Computed values

Task: estimate the r2SCAN shifted to the HSE06 gap result for triclinic CaAl2Si6O16 (No. 1).
Answer: n(0) 1.51, electronic dielectric constant 2.27, refractive index at 589 nm 1.51, optical birefringence (λ → ∞) 0.018, birefringence at a wavelength of 589 nm 0.019 and reciprocal dispersive power 80

Task: estimate the r2SCAN result for CsRb2PaO4 (C2/m).
Answer: abs(CQ) for Rb 23.3 MHz, maximum rubidium nuclear quadrupole resonance (NQR) frequency 12.5 MHz, zz component of the Pa electric-field-gradient tensor in its principal axis system 58.6 ×10²¹ V/m² and Pa-site field-gradient asymmetry parameter 0.36

Task: estimate the r2SCAN+rVV10 shifted to the HSE06 gap result for rhombohedral PuSbCl6 (No. 148).
Answer: direct-transition absorption onset at α = 1 × 10⁴ cm⁻¹ 3.47 eV, calculated offset of the absorption onset above the band gap 0.53 eV, direct-transition absorption onset at α = 10 × 10⁴ cm⁻¹ 4.72 eV, direct optical absorption coefficient α at λ = 589 nm 0.00 per μm and η_max of an ideal 0.5 μm thick solar cell (direct transitions only) 1.2 %

Q: What does r2SCAN give for monoclinic La(SeH)2Cl (No. 11)?
A: The formation energy is -1.29 eV atom⁻¹.